- orthorhombic Mg3Au4Zn4 in Immm: r2SCAN Bader partial charge averaged over Mg sites 1.61 e, Bader partial charge averaged over Au sites -1.45 e, Bader partial charge averaged over Zn sites 0.24 e
- trigonal LiSrRhF6 in P312: r2SCAN Bader partial charge averaged over Li sites 0.92 e, Bader partial charge averaged over Sr sites 1.76 e, Bader partial charge averaged over Rh sites 1.67 e, Bader partial charge averaged over F sites -0.72 e
- tetragonal ScMg in P4/nmm: r2SCAN Bader partial charge averaged over Sc sites 0.65 e, Bader partial charge averaged over Mg sites -0.37 e
- orthorhombic Zr2Zn2In in Cmmm: r2SCAN Bader partial charge averaged over Zr sites 1.18 e, Bader partial charge averaged over Zn sites -0.76 e, Bader partial charge averaged over In sites -0.83 e
- hexagonal Zr5Sn in P-62m: r2SCAN Bader partial charge averaged over Zr sites 0.29 e, Bader partial charge averaged over Sn sites -1.47 e
- tetragonal BaZn2AlSi in I4mm: r2SCAN Bader partial charge averaged over Ba sites 1.18 e, Bader partial charge averaged over Zn sites -0.33 e, Bader partial charge averaged over Al sites 0.64 e, Bader partial charge averaged over Si sites -1.16 e
- monoclinic Hf2PtAs in P21/m: r2SCAN Bader partial charge averaged over Hf sites 1.72 e, Bader partial charge averaged over Pt sites -2.09 e, Bader partial charge averaged over As sites -1.36 e
- trigonal ordered K1.5Li0.5MoO4 in P-3m1: r2SCAN Bader partial charge averaged over K sites 0.87 e, Bader partial charge averaged over Li sites 0.93 e, Bader partial charge averaged over Mo sites 2.65 e, Bader partial charge averaged over O sites -1.10 e
- triclinic Ba4MgAu in P-1: r2SCAN Bader partial charge averaged over Ba sites 0.79 e, Bader partial charge averaged over Mg sites -1.53 e, Bader partial charge averaged over Au sites -1.63 e
- orthorhombic YRuSb in Pnma: r2SCAN Bader partial charge averaged over Y sites 1.64 e, Bader partial charge averaged over Ru sites -1.01 e, Bader partial charge averaged over Sb sites -0.63 e
- tetragonal Y2FeGaC in P4/mmm: r2SCAN Bader partial charge averaged over Y sites 1.67 e, Bader partial charge averaged over Fe sites 0.06 e, Bader partial charge averaged over Ga sites -1.52 e, Bader partial charge averaged over C sites -1.88 e
- tetragonal Al2Te5 in I4/m: r2SCAN+rVV10 Bader partial charge averaged over Al sites 1.96 e, Bader partial charge averaged over Te sites -0.79 e
- tetragonal Ba2Pd4InSn3 in P-4m2: r2SCAN Bader partial charge averaged over Ba sites 1.29 e, Bader partial charge averaged over Pd sites -0.83 e, Bader partial charge averaged over In sites 0.30 e, Bader partial charge averaged over Sn sites 0.15 e
- tetragonal SrAg2InSe4 in I-42m: r2SCAN+rVV10 Bader partial charge averaged over Ag sites 0.36 e, Bader partial charge averaged over Sr sites 1.55 e, Bader partial charge averaged over In sites 1.11 e, Bader partial charge averaged over Se sites -0.84 e
- orthorhombic Y3Sc2Al3 in Immm: r2SCAN Bader partial charge averaged over Y sites 1.30 e, Bader partial charge averaged over Al sites -1.68 e
- monoclinic La3Pd4Ga2 in C2/m: r2SCAN Bader partial charge averaged over La sites 1.49 e, Bader partial charge averaged over Pd sites -1.08 e, Bader partial charge averaged over Ga sites -0.08 e
- tetragonal MgTi2Sn in P4/mmm: r2SCAN Bader partial charge averaged over Mg sites 1.49 e, Bader partial charge averaged over Ti sites 0.33 e, Bader partial charge averaged over Sn sites -2.15 e
- monoclinic TlMgPS4 in P21/m: r2SCAN Bader partial charge averaged over Tl sites 0.71 e, Bader partial charge averaged over Mg sites 1.72 e, Bader partial charge averaged over P sites 1.60 e, Bader partial charge averaged over S sites -1.01 e
- orthorhombic Y2Mg2Cu in Ibam: r2SCAN Bader partial charge averaged over Y sites 0.94 e, Bader partial charge averaged over Mg sites 0.09 e, Bader partial charge averaged over Cu sites -2.06 e
- Rh2AuAl in P4/mmm: r2SCAN Bader partial charge averaged over Rh sites -0.98 e, Bader partial charge averaged over Au sites -0.18 e, Bader partial charge averaged over Al sites 2.14 e
- rhombohedral K4Y3NpS8 in R-3m: r2SCAN+rVV10 Bader partial charge averaged over K sites 0.80 e, Bader partial charge averaged over Y sites 2.03 e, Bader partial charge averaged over Np sites 1.89 e, Bader partial charge averaged over S sites -1.40 e
- rhombohedral Zr3MnFe8 in R3m: r2SCAN Bader partial charge averaged over Zr sites 1.38 e, Bader partial charge averaged over Mn sites 0.26 e, Bader partial charge averaged over Fe sites -0.55 e
- monoclinic BaSr2PtO6 in P21/c: r2SCAN Bader partial charge averaged over Ba sites 1.55 e, Bader partial charge averaged over Sr sites 1.62 e, Bader partial charge averaged over Pt sites 1.98 e, Bader partial charge averaged over O sites -1.13 e
- tetragonal Cs2KAg2F7 in I4/mmm: r2SCAN Bader partial charge averaged over Cs sites 0.91 e, Bader partial charge averaged over K sites 0.91 e, Bader partial charge averaged over Ag sites 1.20 e, Bader partial charge averaged over F sites -0.73 e